Q: What does r²SCAN+rVV10 give for GdNaTe$_{2}$ (space group R$\bar{3}$m, rhombohedral)?
A: The energy above hull (E$_{hull}$) is 0.0 meV/atom, the cohesive energy E$_{c}$ is 4.16 eV atom⁻¹, the density is 5.72 g/cm3 and the SOC-corrected formation energy is -1.542 eV atom⁻¹.

Q: What does r²SCAN+rVV10 shifted to the HSE06 gap give for C8H12BrN3O3S (space group P21)?
A: The direct optical absorption onset E$_{onset}$ at 1 μm⁻¹ is 3.93 eV, the calculated energy difference ΔE (absorption onset minus band gap) is 0.03 eV, the direct optical absorption onset E$_{onset}$ at 10 μm⁻¹ is 4.45 eV, the absorption coefficient at 589 nm from direct transitions is 0.00 per μm and the ideal solar cell efficiency for a 0.5 μm thick absorber with direct absorption only is 0.1 %.

Task: estimate the PBEsol+DMFT result for MnLaGe (space group P4/nmm, tetragonal) (+2% uniaxial strain along [001]).
Answer: largest paramagnetic-state d-shell local moment at long times 2.500 μB and maximum equal-time d-shell moment 2.980 μB

Q: What does DFT-r2SCAN give for Sn$_{2}$CuCa (space group Immm, orthorhombic)?
A: The reflectance at 450 nm is 55 %, the reflectance at 550 nm is 55 %, the reflectance at 633 nm is 56 % and the reflectance at 650 nm is 57 %.

Q: What does DFT-PBEsol give for wurtzite ZnSe (-4.5% biaxial strain in the (10-10) plane)?
A: The static ε$_{r}$ is 9.6.
In the lab, unstrained ZnSe (F-43m) shows a static permittivity of 9.2 (300 K).

Task: estimate the DD-RSH-CAM result for a magnesium vacancy defect in CdHg$_{2}$MgTe$_{4}$ (space group I$\bar{4}$2m, tetragonal).
Answer: (3+/2+) thermodynamic transition level above the valence band edge 0.03 eV, (3+/2+) thermodynamic transition level below the conduction band edge 1.39 eV, (2+/0) thermodynamic transition level above the valence band edge 0.37 eV, (2+/0) thermodynamic transition level below the conduction band edge 1.06 eV, (0/2-) thermodynamic transition level above the valence band edge 0.64 eV and (0/2-) thermodynamic transition level below the conduction band edge 0.78 eV

Q: What does DFT-HSE06 give for GaV$_{3}$C (space group Pm$\bar{3}$m, cubic) (remark: doubtful)?
A: The volume per atom is 13.2 Å³ per atom.

Task: estimate the r²SCAN+rVV10 result for the cubic calcium selenide (100)/cubic potassium bromide (100) interface.
Answer: work of separation (WoS) 0.237 J/m2, smallest cross-interface atomic separation 3.23 Å and dipole-induced potential shift at the interface 0.358 eV

Task: estimate the DFT-HSE06 result for a complex of interstitial nitrogen and a substitutional bismuth dopant in Si (remark: shallow levels aren't counted).
Answer: q$_{max}$ (most positive stable charge) 2 e and lowest stable net charge 0 e

Task: estimate the DFT-r2SCAN result for Zn$_{3}$RhSr$_{2}$ (space group Pmm2, orthorhombic).
Answer: Sr 4d partial density of states at the Fermi level per eV per Sr atom 0.44, Rh 4d partial density of states at the Fermi level per eV per Rh atom 0.37 and Zn 3d partial density of states at the Fermi level per eV per Zn atom 0.008

Q: What does HSE06, on the structure from r²SCAN, of the electrons alone, at long wavelengths give for BeCdS$_{2}$ (space group I$\bar{4}$2d, tetragonal)?
A: The optical birefringence from the HSE06 hybrid functional is 0.077 and the index of refraction calculated with HSE06 is 2.278.

Q: What does r²SCAN+U give for InAlVF6 (space group P312)?
A: The upper limit of the phonon spectrum is 635 cm^-1, the highest zone-centre LO frequency is 635 cm^-1, the phonon band centre is 291 cm^-1, the first-moment Debye temperature is 559 K, the largest frequency gap in the phonon band structure is 59 cm^-1 and the zero-point energy is 54.2 meV/atom.

Q: What does r²SCAN with HSE06 band edges give for Br on S's site in Th2S5 (space group Pbcn) (site 4c at 0 0.75 0.25, in the growth that favours it most)?
A: The formation energy (E$_{F}$ = E$_{g}$/2) is 1.25 eV.

Task: estimate the DFT-r2SCAN result for a (0001) slab of Ni$_{4}$ZnO$_{8}$ (space group R$\bar{3}$m, rhombohedral) (terminated by half a layer of Zn, with 4 O beneath).
Answer: surface energy per unit area 0.92 J/m2

Q: What does r²SCAN+rVV10 give for amorphous Si67Ti20Li13 oxide (remark: a learned potential made the glass; this method failed its lab check; its conductivities tend to be low)?
A: The κ$_{AF}$(100 K) is 0.457 W/m·K, the κ$_{AF}$(150 K) is 0.629 W/m·K, the κ$_{AF}$(200 K) is 0.748 W/m·K, the κ$_{AF}$(250 K) is 0.834 W/m·K, the κ$_{AF}$(400 K) is 0.986 W/m·K and the κ$_{AF}$(500 K) is 1.04 W/m·K.

Q: What does DFT-HSE06 give for a (010) slab of MgBaTe$_{2}$O$_{7}$ (space group Ama2, orthorhombic) (Ba-terminated, with 2 O beneath, from the bulk band edges)?
A: The surface ionization potential is 6.07 eV.

Q: What does DFT-r2SCAN give for ReRh2 (space group Cmcm)?
A: The volume per atom is 13.9 Å³ per atom.

Q: What does HSE06+BSE give for CuCNO (space group P6$_{3}$mc, hexagonal)?
A: The binding energy E$_{b}$ of the lowest-energy direct exciton is 0.628 eV, the R(589 nm) is 12.42 % and the refractive index n (λ = 589 nm) is 2.088.

Task: estimate the DFT-HSE06 result for Sc$_{2}$SbSe (space group R$\bar{3}$m, rhombohedral) (on the lattice of Sc2SbTe).
Answer: calculated bandgap 0.00 eV

Q: What does DFT-r2SCAN give for Ir$_{4}$TiLa$_{2}$Si$_{3}$ (space group P$\bar{4}$m2, tetragonal)?
A: The iridium 5d occupation number per atom is 8.0, the occupied Ir 5d band center relative to the Fermi level is -3.33 eV, the silicon 3p occupation number per atom is 2.8 and the occupied Si 3p band center relative to the Fermi level is -4.04 eV.

Q: What does DFT-r2SCAN give for TaInCa$_{2}$O$_{6}$ (space group P2$_{1}$/c, monoclinic) (at 600 K)?
A: The third- to second-order force ratio F$_{3}$/F$_{2}$ in percent at classical thermal displacements is 22, the percentage contribution of four-phonon processes to the scattering of heat-carrying phonons is 15 and the percentage of κ$_{lat}$ carried by phonon coherences is 28.

Task: estimate the DFT-HSE06 result for indium at the lanthanum position in amorphous O-La (40 at.% La, balance O) (mean over sites) (remark: this method missed its lab check; a learned potential made the glass).
Answer: vertical charge transition level above the VBM, charge +1 to 0 2.29 eV, +1 → 0 charge transition level below the conduction band bottom, atoms fixed in the relaxed structure of charge state +1 2.42 eV, vertical charge transition level above the VBM, charge -1 to 0 1.79 eV, -1 → 0 charge transition level below the conduction band bottom, atoms fixed in the relaxed structure of charge state -1 2.94 eV, vertical charge transition level above the VBM, charge -1 to -2 4.13 eV and -1 → -2 charge transition level below the conduction band bottom, atoms fixed in the relaxed structure of charge state -1 0.60 eV

Task: estimate the DFT-r2SCAN result for Pd$_{3}$IrY$_{4}$ (space group Pmm2, orthorhombic).
Answer: CIE 1976 lightness 77, redness (a*) 0.00, CIELAB b* (+ yellow, − blue) 3 and C* value in CIELAB color space 3

Q: What does DFT-r2SCAN give for In$_{3}$Np (space group Pm$\bar{3}$m, cubic)?
A: The N(E$_{F}$) with SOC is 0.55 per eV per atom.